Computed values

compound & symmetry & theory & result \\
\hline
cubic Laves phase Cr2Nb & - & DFT-r2SCAN & electron-phonon interaction constant λel-ph 0.95; partial λ of the lowest three phonon branches relative to λ_tot 33 %; superconducting transition temperature 13 K; superconducting critical temperature Tc (anisotropic calculation) 13 K; critical temperature Tc estimated with McMillan's equation 13 K; Allen–Dynes Tc 14 K \\
tetragonal AsCuHfSi & #129 & PBEsol + SOC & electron-phonon interaction constant λel-ph 0.19; partial λ of the lowest three phonon branches relative to λ_tot 14 %; superconducting transition temperature 0.00 K; superconducting critical temperature Tc (anisotropic calculation) 0.00 K; renormalized Sommerfeld coefficient γ0(1 + λep) 1.8 mJ/(K² mol of formula units); spin-summed Fermi-level DOS 0.16 per eV per atom \\
tetragonal Au2SnTm2 & #136 & DFT-r2SCAN & electron-phonon interaction constant λel-ph 0.41; partial λ of the lowest three phonon branches relative to λ_tot 19 %; critical temperature for superconductivity with the 4f electrons treated as nonmagnetic 0.17 K; anisotropic superconducting Tc neglecting 4f magnetic moments 0.39 K; McMillan Tc neglecting 4f magnetic moments 0.19 K; Allen–Dynes Tc neglecting 4f magnetic moments 0.19 K \\
Ca6Mg2O & Fm-3m & DFT-r2SCAN & electron-phonon interaction constant λel-ph 0.31; partial λ of the lowest three phonon branches relative to λ_tot 22 %; superconducting transition temperature 0.00 K; superconducting critical temperature Tc (anisotropic calculation) 0.00 K; renormalized Sommerfeld coefficient γ0(1 + λep) 28 mJ/(K² mol of formula units); spin-summed Fermi-level DOS 1.00 per eV per atom \\
Heusler GaRu2Ti & #225 & DFT-r2SCAN & electron-phonon interaction constant λel-ph 0.49; partial λ of the lowest three phonon branches relative to λ_tot 33 %; superconducting transition temperature 1.4 K; superconducting critical temperature Tc (anisotropic calculation) 1.9 K; critical temperature Tc estimated with McMillan's equation 1.6 K; Allen–Dynes Tc 1.6 K \\
tetragonal AgAu4Mg2Zn & #123 & DFT-r2SCAN & electron-phonon interaction constant λel-ph 0.38; partial λ of the lowest three phonon branches relative to λ_tot 31 %; superconducting transition temperature 0.00 K; superconducting critical temperature Tc (anisotropic calculation) 0.10 K; renormalized Sommerfeld coefficient γ0(1 + λep) 6.6 mJ/(K² mol of formula units); spin-summed Fermi-level DOS 0.25 per eV per atom \\
ThMg2 & Fd-3m & DFT-r2SCAN & electron-phonon interaction constant λel-ph 0.66; partial λ of the lowest three phonon branches relative to λ_tot 54 %; superconducting transition temperature 1.7 K; superconducting critical temperature Tc (anisotropic calculation) 1.8 K; critical temperature Tc estimated with McMillan's equation 1.8 K; Allen–Dynes Tc 1.9 K \\
cubic CuInSn & #216 & PBEsol + SOC & electron-phonon interaction constant λel-ph 0.39; partial λ of the lowest three phonon branches relative to λ_tot 44 %; superconducting transition temperature 0.16 K; superconducting critical temperature Tc (anisotropic calculation) 0.18 K; critical temperature Tc estimated with McMillan's equation 0.19 K; Allen–Dynes Tc 0.19 K \\
tetragonal Au2MgPd & #123 & DFT-r2SCAN & electron-phonon interaction constant λel-ph 0.13; partial λ of the lowest three phonon branches relative to λ_tot 46 %; superconducting transition temperature 0.00 K; superconducting critical temperature Tc (anisotropic calculation) 0.00 K; renormalized Sommerfeld coefficient γ0(1 + λep) 1.9 mJ/(K² mol of formula units); spin-summed Fermi-level DOS 0.18 per eV per atom \\
tetragonal AgNiSc2 & #123 & DFT-r2SCAN & electron-phonon interaction constant λel-ph 0.50; partial λ of the lowest three phonon branches relative to λ_tot 52 %; superconducting transition temperature 0.79 K; superconducting critical temperature Tc (anisotropic calculation) 0.99 K; critical temperature Tc estimated with McMillan's equation 0.93 K; Allen–Dynes Tc 0.95 K \\